Computed values

| crystal | symmetry | functional | result |
|---|---|---|---|
| Cs₂PtH₄ | P4₂/mnm | r²SCAN | energy above the convex hull 0.0 meV per atom; atomization energy per atom 2.83 eV/atom; ρ_calc 4.58 g/cc; E_form (SOC) -0.481 eV/atom |
| C₂₆H₂₄N₆O₈ | P1̄ | r²SCAN+rVV10 | energy above the convex hull 292 meV per atom; atomization energy per atom 5.01 eV/atom; ρ_calc 1.64 g/cc |
| CaMg2(PO4)2 | P-3 | r²SCAN | energy above the convex hull 26 meV per atom; atomization energy per atom 5.62 eV/atom; ρ_calc 2.66 g/cc |
| Cs₃K₃MnBr₈ | R3̄m | r²SCAN+U+rVV10 | energy above the convex hull 61 meV per atom; ρ_calc 3.27 g/cc |
| HgZnS₂ | Pna2₁ | r²SCAN | energy above the convex hull 22 meV per atom; atomization energy per atom 2.55 eV/atom; ρ_calc 6.09 g/cc; E_form (SOC) -0.596 eV/atom |
| K₃Li(SeO₄)₂ | P3̄m1 | r²SCAN | energy above the convex hull 25 meV per atom; atomization energy per atom 3.81 eV/atom; ρ_calc 3.26 g/cc |
| NaLiBa2H6 | Fm-3m | r²SCAN | energy above the convex hull 13 meV per atom; atomization energy per atom 2.62 eV/atom; ρ_calc 3.71 g/cc |
| C₁₂H₂₆Cl₂N₆O₁₂Pd | P1̄ | r²SCAN+rVV10 | energy above the convex hull 561 meV per atom; atomization energy per atom 4.00 eV/atom; ρ_calc 2.05 g/cc |
| Cd2PdO4 | Pbam | r²SCAN | energy above the convex hull 0.0 meV per atom; atomization energy per atom 3.50 eV/atom; ρ_calc 7.77 g/cc |
| LiPaI6 | C2 | r²SCAN+rVV10 | energy above the convex hull 0.0 meV per atom; atomization energy per atom 3.28 eV/atom; ρ_calc 5.18 g/cc; E_form (SOC) -1.131 eV/atom |
| K4OsO4 | I4/m | r²SCAN | energy above the convex hull 0.0 meV per atom; atomization energy per atom 4.02 eV/atom; ρ_calc 4.18 g/cc; E_form (SOC) -1.471 eV/atom |
| Pu₃I₇Cl | P3m1 | r²SCAN+rVV10 | energy above the convex hull 36 meV per atom; atomization energy per atom 3.59 eV/atom; ρ_calc 5.89 g/cc; E_form (SOC) -1.478 eV/atom |
| Na2TlPuBr6 | R3 | r²SCAN+U | energy above the convex hull 27 meV per atom; ρ_calc 4.72 g/cc |
| LiBaPuSe3 | Cmcm | r²SCAN+rVV10 | energy above the convex hull 0.0 meV per atom; atomization energy per atom 4.59 eV/atom; ρ_calc 6.37 g/cc; E_form (SOC) -1.970 eV/atom |
| RbKLiAlF₆ | R3̄m | r²SCAN | energy above the convex hull 4 meV per atom; atomization energy per atom 4.68 eV/atom; ρ_calc 3.49 g/cc |
| Np₂PuS₆ | Immm | r²SCAN | energy above the convex hull 26 meV per atom; atomization energy per atom 5.15 eV/atom; ρ_calc 7.38 g/cc; E_form (SOC) -1.835 eV/atom |
| Rb₃Pb₂PuS₆ | C2/m | r²SCAN+rVV10 | energy above the convex hull 3 meV per atom; atomization energy per atom 3.82 eV/atom; ρ_calc 5.33 g/cc; E_form (SOC) -1.228 eV/atom |
| Pb₂YbSbO₆ | C2/m | r²SCAN | energy above the convex hull 19 meV per atom; atomization energy per atom 4.68 eV/atom; ρ_calc 9.49 g/cc; E_form (SOC) -1.894 eV/atom |
| K₄SiSe₄ | P4₂/nmc | r²SCAN+rVV10 | energy above the convex hull 20 meV per atom; atomization energy per atom 3.40 eV/atom; ρ_calc 2.95 g/cc |
| AlCrO₂Cl₂ | Pmm2 | r²SCAN+U+rVV10 | energy above the convex hull 90 meV per atom; ρ_calc 3.29 g/cc |
| CsCuAlF₆ | Pnma | r²SCAN+U | energy above the convex hull 0.0 meV per atom; ρ_calc 4.41 g/cc |
| RbTlH₂Cl₄ | I422 | r²SCAN+rVV10 | energy above the convex hull 1 meV per atom; atomization energy per atom 2.85 eV/atom; ρ_calc 3.68 g/cc; E_form (SOC) -1.193 eV/atom |
| RbKZn₂Cl₆ | C2/c | r²SCAN+rVV10 | energy above the convex hull 46 meV per atom; atomization energy per atom 3.07 eV/atom; ρ_calc 2.45 g/cc |
| RaCa₆O(PO₄)₄ | R3̄m | r²SCAN | energy above the convex hull 0.0 meV per atom; atomization energy per atom 5.87 eV/atom; ρ_calc 3.90 g/cc; E_form (SOC) -3.160 eV/atom |
| CuSbOSe | Pmc21 | r²SCAN | energy above the convex hull 56 meV per atom; atomization energy per atom 3.60 eV/atom; ρ_calc 6.27 g/cc; E_form (SOC) -0.643 eV/atom |
| C₁₀H₈AuCl₂N₃O₃ | C2/c | r²SCAN+rVV10 | energy above the convex hull 420 meV per atom; atomization energy per atom 4.76 eV/atom; ρ_calc 2.73 g/cc; E_form (SOC) -0.129 eV/atom |
| CsPdAlF₆ | Pnma | r²SCAN | energy above the convex hull 0.0 meV per atom; atomization energy per atom 4.45 eV/atom; ρ_calc 4.56 g/cc |
| KBiBeF₆ | P2₁/m | r²SCAN | energy above the convex hull 0.0 meV per atom; atomization energy per atom 4.40 eV/atom; ρ_calc 4.94 g/cc; E_form (SOC) -2.978 eV/atom |
| SrGeSe₃ | P2₁/c | r²SCAN+rVV10 | energy above the convex hull 77 meV per atom; atomization energy per atom 3.89 eV/atom; ρ_calc 4.90 g/cc |
| Sr₃EuZr₄O₁₂ | Pm | r²SCAN | energy above the convex hull 1 meV per atom; atomization energy per atom 6.81 eV/atom; ρ_calc 5.83 g/cc |
| USe₂I₂ | P1̄ | r²SCAN+rVV10 | energy above the convex hull 0.0 meV per atom; atomization energy per atom 3.92 eV/atom; ρ_calc 6.08 g/cc; E_form (SOC) -1.042 eV/atom |
| CaSnTe₂ | P4/mmm | r²SCAN+rVV10 | energy above the convex hull 11 meV per atom; atomization energy per atom 3.77 eV/atom; ρ_calc 5.36 g/cc; E_form (SOC) -1.083 eV/atom |